Calculated properties

In experiments on CdSiP2 (I-42d), the bulk modulus is 97 GPa (chalcopyrite). cadmium silicon phosphide chalcopyrite was studied in optB86b-vdW, where its bulk modulus K equals 79 GPa. Within r2SCAN, Zr3Co2In3 (space group P-62m) is found to have an elastic constant C$_{11}$ of 197 GPa, an elastic constant C$_{12}$ of 74.6 GPa, an elastic constant C$_{13}$ of 78.0 GPa, an elastic constant C$_{33}$ of 172 GPa and an elastic constant C$_{44}$ of 76.0 GPa.